* actinium technetium silicide (AcTc₄Si₂) [#65]: DFT (PBE) volume of the unit cell (14 atoms) 251.0 Å³
* cesium copper sulfide (CsCu₃S₂) [#164]: DFT (PBEsol) volume of the unit cell (Z = 1) 157.8 Å³
* PbSnSeS [Pmm2]: AM05 conventional cell volume (8 atoms) 211.6 Å³
* trigonal bismuth trifluoride: DFT (r2SCAN) conventional cell volume 308.1 Å³, number of atoms in the cell 24, volume per atom 12.84 Å³
* In6AsSb5 [P3m1]: DFT (LDA) unit cell volume 391.7 Å³, number of atoms in the cell 12
* calcium mercury oxide (Ca₅Hg₆O₁₁) [#63]: r2SCAN0 cell volume (Z = 4) 1842 Å³, volume per atom 20.93 Å³
* C₂₆H₁₀F₂N₄Se₂ [#2]: r2SCAN+rVV10 unit cell volume (44 atoms) 488.4 Å³
* YCu2GeP [I4mm]: HISS volume of the unit cell 159.5 Å³, number of formula units Z 2
* Rh2Cu3 [R-3m]: DFT (LDA) (remark: doubtful) unit cell volume (hexagonal axes, Z = 3) 191.8 Å³
* thallium lead gallium hydride (TlPbGaH₆) [#156]: DFT (LDA) volume of the unit cell 112.3 Å³, number of atoms in the cell 9
* ordered PdGe₀.₅Si₀.₅ [#26]: WC unit cell volume (8 atoms) 123.5 Å³
* intermetallic Rh₂NbIn [#225]: DFT (PBE) unit cell volume 265.1 Å³, number of atoms in the cell 16
* Sr₃SiO₅ (tristrontium silicate) [#130]: r2SCAN+rVV10 cell volume V 510.5 Å³, number of atoms in the cell 36, volume per atom 14.18 Å³
* intermetallic VWRh₄ [#10]: DFT (r2SCAN) unit-cell volume (Z = 1) 84.06 Å³
* intermetallic MgCu₂₄Al₇ [#44]: DFT (r2SCAN) cell volume V (64 atoms) 777.6 Å³, volume per atom 12.15 Å³
* copper indium aluminum oxide (Cu₂InAlO₅) [#194]: r2SCAN+D4 unit-cell volume 200.5 Å³, number of atoms in the cell 18